Simulation summary

OFR2 gives MgScInSi (space group Pmmm) a unit-cell volume (Z = 1) of 76.68 Å³. r2SCAN gives AmP (americium phosphide) (space group Fm-3m) a unit-cell volume of 193.2 Å³ and a number of formula units Z of 4. SevenNet-l3i5 (machine-learned potential) gives Sc2SeO (space group R-3m) a unit-cell volume (hexagonal axes) of 183.9 Å³ and a number of formula units Z of 3. r2SCAN gives Ga5AlP4As2 (space group P3m1) a unit-cell volume of 256.6 Å³, a number of formula units Z of 1 and a volume per atom of 21.38 Å³. HSE06+D3 predicts that GaCl3 (gallium trichloride) (space group P-1) has a unit-cell volume (8 atoms) of 246.5 Å³ and a volume per atom of 30.82 Å³. r2SCAN predicts that KY2CuTe4 (space group P2/m) has a unit-cell volume (16 atoms) of 508.3 Å³. r2SCAN gives Li2Mn2Hg13O3 (space group P2/m) a unit-cell volume of 840.4 Å³ and a number of atoms in the cell of 40. LDA gives InGaN2 (space group R-3m) a unit-cell volume (hexagonal axes, 12 atoms) of 128.5 Å³.